Formula; Space group; Method; Remark; Result
BeZn₂P₂; P4₂/nmc; r2SCAN; -; conventional cell volume (40 atoms) 660.0 Å³
MgZr₃; Cmcm; PBEsol; -; "unit cell volume (16 atoms) 353.1 Å³; volume per atom 22.07 Å³"
LaZnGa; Ima2; PBEsol; -; cell volume (12 atoms) 259.7 Å³
InGaAlN₃; P3m1; PBE; -; volume of the unit cell (6 atoms) 76.58 Å³
La₂NSF; C2/m; PET-MAD-S 1.6 (machine-learned potential); -; unit cell volume (Z = 4) 431.2 Å³
BiRu₂Mo₄Se₈; P1̄; r2SCAN+rVV10; -; "volume of the unit cell 310.8 Å³; number of atoms in the cell 15"
Cs₃MnO₃; P2₁/c; PBE+U; -; "unit-cell volume 696.6 Å³; number of formula units Z 4"
La₂ScAlO₆; P4/mcc; SevenNet-l3i5 (machine-learned potential); -; cell volume (20 atoms) 245.4 Å³
GaAl₂As₃; P3m1; PET-OMat-S+D3(BJ) (machine-learned potential); -; volume of the unit cell (6 atoms) 137.0 Å³
CsAgO; Cmcm; r2SCAN; -; "cell volume V (12 atoms) 359.8 Å³; volume per atom 29.98 Å³"
ZrTiFeAl₃; R3m; EAM (force field); doubtful: it relaxed to a cell whose proportions differ from the given one's by over 8%; "cell volume (hexagonal axes) 295.9 Å³; number of atoms in the cell 18"
Ba₂YTaO₆ (barium yttrium tantalate); Fm3̄m; PET-OMat-S (machine-learned potential); -; unit cell volume (Z = 4) 620.0 Å³
K₇GeO₄(PO₄); P2₁; HSE06; -; cell volume (34 atoms) 640.6 Å³
spinel MnFe2O4; Fd-3m; vdW-DF2; -; "unit cell volume 635.6 Å³; number of formula units Z 8"
Y₂ZnAl; P4/mmm; r2SCAN; -; cell volume (4 atoms) 92.16 Å³
monoclinic BaBiO3; C2/m; PBE+D3(BJ); -; "volume of the unit cell 335.3 Å³; number of atoms in the cell 20"
Ba₂Cd₃AuGe₄; C222; r2SCAN; -; volume of the unit cell (20 atoms) 486.9 Å³
Pr₂NiIr₃; R3̄m; r2SCAN; -; "conventional cell volume (hexagonal axes) 327.2 Å³; number of atoms in the cell 18"
RhPt5; Cmmm; r2SCAN; -; conventional cell volume (Z = 2) 180.4 Å³
ZnGaAl; F4̄3m; HISS; -; "volume of the unit cell 213.6 Å³; number of atoms in the cell 12"
ordered Sn₀.₁₂₅Ge₀.₆₂₅Si₀.₂₅; I4̄; r2SCAN; -; "volume of the conventional unit cell (16 atoms) 373.3 Å³; volume per atom 23.33 Å³"
C₂₈H₂₆N₄NiO₁₀; P1̄; r2SCAN+rVV10; -; "cell volume 665.2 Å³; number of formula units Z 1; volume per atom 9.640 Å³"
Ge₃N₄ (trigermanium tetranitride); I4̄3d; PBEsol; -; volume of the conventional unit cell (Z = 4) 316.2 Å³
BaTa₂O₆ (barium metatantalate); Pbam; PBE; -; unit cell volume (18 atoms) 256.7 Å³